Computed values

| Formula | Space group | Functional | Result |
|---|---|---|---|
| C12H8S4 | P-1 | r2SCAN+rVV10 | electron effective mass along a direction 6° from [001] 0.49 m0; electron effective mass m* along a direction tilted 15° from the reciprocal axis a* 6.7 m0; conduction-band effective mass 20° off the ac-plane normal 20 m0 |
| Fr2VBr6 | I4/mmm | r2SCAN+U+rVV10 | in-plane electron effective mass m*ab 1.7 m0; me*[001] 4.0 m0 |
| C24H30CdN4O10S2 | C2 | r2SCAN+rVV10 | electron mass parallel to the b-axis 1.7 m0 |
| CuCrW2O8 | C2/c | r2SCAN+U | electron m* at 13° relative to the a–b plane normal 1.9 m0; me* at 13° from a 4.0 m0; electron mass parallel to the b-axis 6.5 m0 |